First-principles data

* MgInGaTe$_4$ (I$\bar{4}$, no. 82), p-type carriers: HSE06 + SOC (PF/τ)_max (300 K) 6.5 ×10¹⁰ W/(m K² s), (PF/τ)_max (600 K) 19 ×10¹⁰ W/(m K² s), (PF/τ)_max (900 K) 35 ×10¹⁰ W/(m K² s)
* LaTiO$_2$N (lanthanum titanium oxynitride) (I2$_1$2$_1$2$_1$, no. 24), electrons as charge carriers: HSE06 + SOC (S²σ/τ)_max at room temperature subject to abs(S) ≥ 100 μV/K 9.7 ×10¹⁰ W/(m K² s)
* AgHg$_2$InS$_4$ (Cm, no. 8), electrons as charge carriers: r²SCAN + SOC (remark: The undoped crystal's own electrons and holes change the coefficient by 10 μV/K or more up to 10¹⁸ per cm³ at 300 K, up to 10¹⁹ at 600 K and up to 10¹⁹ at 900 K, and the second set's often at heavier doping and lower temperature too. Those values hang on the gap, and on giving electrons and holes the same relaxation time. r2SCAN usually makes a gap too narrow. HSE06 gives these bands a gap of 0.68 eV) (S²σ/τ)_max at room temperature subject to abs(S) ≥ 100 μV/K 0.81 ×10¹⁰ W/(m K² s), (S²σ/τ)_max at T = 600 K subject to abs(S) ≥ 100 μV/K 2.2 ×10¹⁰ W/(m K² s)
* SrAs$_2$O$_6$ (P6$_3$/mcm, no. 193), p-type carriers: HSE06 + SOC (PF/τ)_max (300 K) 23 ×10¹⁰ W/(m K² s), (PF/τ)_max (600 K) 32 ×10¹⁰ W/(m K² s), (PF/τ)_max (900 K) 32 ×10¹⁰ W/(m K² s)
* CsMo3Se3 (P63/m), holes: HSE06 + SOC (PF/τ)_max (600 K) 1.0 ×10¹⁰ W/(m K² s), (PF/τ)_max (900 K) 0.15 ×10¹⁰ W/(m K² s)
* Ba$_2$YInSe$_5$ (Cmc2$_1$, no. 36), electrons as charge carriers: r²SCAN + SOC (PF/τ)_max (300 K) 2.3 ×10¹⁰ W/(m K² s), (PF/τ)_max (600 K) 7.5 ×10¹⁰ W/(m K² s), (PF/τ)_max (900 K) 14 ×10¹⁰ W/(m K² s)
* LaMg$_2$NbN$_4$ (Pmn2$_1$, no. 31), p-type carriers: HSE06 + SOC (PF/τ)_max (300 K) 12 ×10¹⁰ W/(m K² s), (PF/τ)_max (600 K) 29 ×10¹⁰ W/(m K² s), (PF/τ)_max (900 K) 38 ×10¹⁰ W/(m K² s)
* MgZrPt$_2$Sb$_2$ (I$\bar{4}$2d, no. 122), p-type carriers: r²SCAN + SOC (remark: The undoped crystal's own electrons and holes change the coefficient by 10 μV/K or more up to 10¹⁹ per cm³ at 600 K and up to 10¹⁹ at 900 K, and the second set's often at heavier doping and lower temperature too. Those values hang on the gap, and on giving electrons and holes the same relaxation time. HSE06 gives these bands a gap of 0.46 eV) (PF/τ)_max (300 K) 4.6 ×10¹⁰ W/(m K² s), (PF/τ)_max (600 K) 15 ×10¹⁰ W/(m K² s), (PF/τ)_max (900 K) 30 ×10¹⁰ W/(m K² s)
* Bi$_2$Ti$_2$O$_7$ (bismuth pyrotitanate) (C2/m, no. 12), electrons as charge carriers: r²SCAN + SOC (S²σ/τ)_max at room temperature subject to abs(S) ≥ 100 μV/K 6.3 ×10¹⁰ W/(m K² s)
* AgCuS (silver copper sulfide) (Pnma, no. 62), electrons as charge carriers: r²SCAN + SOC (remark: The undoped crystal's own electrons and holes change the coefficient by 10 μV/K or more up to 10¹⁸ per cm³ at 600 K and up to 10¹⁹ at 900 K, and the second set's often at heavier doping and lower temperature too. Those values hang on the gap, and on giving electrons and holes the same relaxation time. r2SCAN usually makes a gap too narrow) (PF/τ)_max (300 K) 26 ×10¹⁰ W/(m K² s), (PF/τ)_max (600 K) 61 ×10¹⁰ W/(m K² s), (PF/τ)_max (900 K) 87 ×10¹⁰ W/(m K² s)
* C12H8FeN10 (C2/m), holes: r²SCAN + SOC (PF/τ)_max (300 K) 15 ×10¹⁰ W/(m K² s), (PF/τ)_max (600 K) 21 ×10¹⁰ W/(m K² s), (PF/τ)_max (900 K) 21 ×10¹⁰ W/(m K² s)
* Ga$_2$GeO$_5$ (Cmcm, no. 63), electrons as charge carriers: HSE06 + SOC (PF/τ)_max (600 K) 6.2 ×10¹⁰ W/(m K² s), (PF/τ)_max (900 K) 11 ×10¹⁰ W/(m K² s)
* Bi3InS6 (Cmc21), holes: r²SCAN + SOC (remark: The undoped crystal's own electrons and holes change the coefficient by 10 μV/K or more up to 10¹⁸ per cm³ at 900 K, and the second set's often at heavier doping and lower temperature too. Those values hang on the gap, and on giving electrons and holes the same relaxation time. r2SCAN usually makes a gap too narrow. HSE06 gives these bands a gap of 1.46 eV) (PF/τ)_max (300 K) 25 ×10¹⁰ W/(m K² s), (PF/τ)_max (600 K) 33 ×10¹⁰ W/(m K² s), (PF/τ)_max (900 K) 38 ×10¹⁰ W/(m K² s)
* TiRhAs (F-43m), holes: r²SCAN + SOC (remark: The undoped crystal's own electrons and holes change the coefficient by 10 μV/K or more up to 10¹⁸ per cm³ at 900 K, and the second set's often at heavier doping and lower temperature too. Those values hang on the gap, and on giving electrons and holes the same relaxation time. r2SCAN usually makes a gap too narrow. HSE06 gives these bands a gap of 1.59 eV) (S²σ/τ)_max at room temperature subject to abs(S) ≥ 100 μV/K 13 ×10¹⁰ W/(m K² s)
* Ge$_3$SiO$_8$ (P3$_2$21, no. 154), p-type carriers: HSE06 + SOC (remark: The holes are so heavy that they may hop rather than move in bands, which the calculation assumes) (PF/τ)_max (300 K) 9.0 ×10¹⁰ W/(m K² s), (PF/τ)_max (600 K) 11 ×10¹⁰ W/(m K² s), (PF/τ)_max (900 K) 12 ×10¹⁰ W/(m K² s)
* Ca$_4$Sb$_2$Te (I$\bar{4}$2d, no. 122), p-type carriers: r²SCAN + SOC (PF/τ)_max (300 K) 3.6 ×10¹⁰ W/(m K² s), (PF/τ)_max (600 K) 10 ×10¹⁰ W/(m K² s), (PF/τ)_max (900 K) 17 ×10¹⁰ W/(m K² s)